DFT results

## dhcp La
AM05 results
cell volume V: 138.2 Å³
number of atoms in the cell: 4

## β-LiPb in Pm-3m
DFT (PBE) results
cell volume V: 45.58 Å³
number of atoms in the cell: 2

## Pb₅Sn₂S₇ in No. 2
DFT (PBEsol) results
cell volume V: 351.7 Å³
number of atoms in the cell: 14

## rock-salt RbF in No. 225
r2SCAN meta-GGA results
cell volume V (Z = 4): 179.4 Å³

## GaAlInP2As in Cm
MACE-MPA-0 (machine-learned potential) results
cell volume V: 564.0 Å³
number of atoms in the cell: 24
volume per atom: 23.50 Å³

## LaInS₂ in No. 166
TM results
cell volume V (hexagonal axes): 338.4 Å³
number of formula units Z: 3
volume per atom: 28.20 Å³

## Pt₁₅GaSi₂₄ in No. 156
r2SCAN meta-GGA results
cell volume V: 640.4 Å³
number of formula units Z: 1

## Ba₂AgSb in No. 160
PET-MAD-S 1.6+D3(BJ) (machine-learned potential) results
cell volume V (hexagonal axes): 513.1 Å³
number of atoms in the cell: 12

## Ti₃N₂S₂ in No. 166
r2SCAN meta-GGA results
cell volume V (hexagonal axes): 279.5 Å³
number of formula units Z: 3

## Mn₂Co₄Ga₂C in No. 139
r2SCAN meta-GGA results
cell volume V: 202.3 Å³
number of formula units Z: 2
volume per atom: 11.24 Å³

## Mg₄SnSiO₈ in No. 156
DFT-LDA results
cell volume V: 154.6 Å³
number of formula units Z: 1
volume per atom: 11.04 Å³

## Co₃Ru₃Ge₂Si in No. 189
optPBE-vdW results
cell volume V (9 atoms): 118.3 Å³

## InGa₅As₃Sb₃ in No. 8
PBE+D3 results
cell volume V (Z = 2): 663.9 Å³

## K2NiF4-type Ba₂SnO₄
r2SCAN meta-GGA results
cell volume V: 232.3 Å³
number of formula units Z: 2

## ScAgAlSn in No. 47
LAK results
cell volume V: 81.39 Å³
number of atoms in the cell: 4
volume per atom: 20.35 Å³

## MnV4N5 in Cmcm
r2SCAN meta-GGA results
cell volume V (Z = 4): 345.2 Å³